First-principles data

According to r2SCAN, orthorhombic ordered Mg0.75Cd0.25O (space group Cmmm) (remark: doubtful) has an orientationally averaged effective hole mass (harmonic average) of 1.376 mₑ.

In experiments on unstrained GaP (zincblende, F-43m), the hole mass is 0.5 m_e (300 K). According to r2SCAN, 2H-gallium phosphide (sheared by +3% between the [1-100] and [0001] axes) has an orientationally averaged effective hole mass (harmonic average) of 0.306 mₑ, an E(ε) − E(0) of 2.691 meV/atom and a shearing stress (τ) of 1.414 GPa.